Calculated properties

r2SCAN+U+rVV10 predicts that RbVBr3 (P63cm) (temperature: 300 K) has a frequency below which heat is carried in 100 nm grains (50%) of 78 cm-1 and a frequency below which heat is carried in 100 nm grains (90%) of 228 cm-1. r2SCAN+rVV10 predicts that SrMnGe (P4/nmm) (temperature: 600 K) has a frequency below which heat is carried in 100 nm grains (50%) of 82 cm-1 and a frequency below which heat is carried in 100 nm grains (90%) of 136 cm-1.